Computed values

When Ru$_2$CoCu (space group R-3m) is calculated with AM05 (remark: doubtful; another spin order may be lower), the magnetic moment per formula unit is 0.91 μB.
When Na$_2$MnSiO$_4$ (sodium manganese silicate) (space group Pmn2$_1$) is calculated with PBE+U (remark: another spin order may be lower), the magnetic moment per formula unit is 5.00 μB.
When Mn$_2$IrAl$_2$B$_2$ (space group Cmmm) is calculated with r2SCAN (remark: another spin order may be lower), the magnetic moment per formula unit is 3.26 μB.
When Ba3Al2As4 (space group C2/c) is calculated with r2SCAN+rVV10, the magnetic moment per formula unit is 0.00 μB.
When GdMgTl$_2$ (space group P4/mmm) is calculated with r2SCAN, the magnetic moment per formula unit is 0.00 μB.
We ran r2SCAN on SnTa$_2$O$_6$ (space group Pnma) and found that its magnetic moment per formula unit is 0.00 μB.
When Lu$_2$HgSe$_2$S$_2$ (space group C2/m) is calculated with r2SCAN+rVV10, the magnetic moment per formula unit is 0.00 μB.
We ran r2SCAN on TaPtGe (space group Pnma) and found that its magnetic moment per formula unit is 0.00 μB.
When Ca$_3$N$_2$ (calcium nitride) (space group P6$_3$/mmc) is calculated with r2SCAN, the magnetic moment per formula unit is 0.00 μB.
When FeVO$_4$ (ferric vanadate) (space group Imma) is calculated with r2SCAN+U, the magnetic moment per formula unit is 0.00 μB.
We ran r2SCAN on YMnPd (space group C2/m) and found that its magnetic moment per formula unit is 0.00 μB.
When orthorhombic antiperovskite Ca$_3$SiO (space group Pnma) is calculated with PBE, the magnetic moment per formula unit is 0.00 μB.
When Ba$_3$NTe (space group P6$_3$/mmc) is calculated with r2SCAN (remark: the magnetic order is undecided), the magnetic moment per formula unit is 0.36 μB.
When K$_2$SrAu$_4$ (space group R-3m) is calculated with r2SCAN+rVV10, the magnetic moment per formula unit is 0.00 μB.
We ran r2SCAN on SmIrSb (space group Pnma) (remark: 4f moments left out) and found that its magnetic moment per formula unit is 0.00 μB.
We ran r2SCAN+U on GeV$_3$O$_9$ (space group Cc) and found that its magnetic moment per formula unit is 1.00 μB.